According to PBE barriers and bonds in kinetic Monte Carlo, Au on Pd(100), at 290 K and 0.003 ML/s has a log10 of the islands per cm² of 12.58 and a seed left bare at 1 ML of 3.07 %.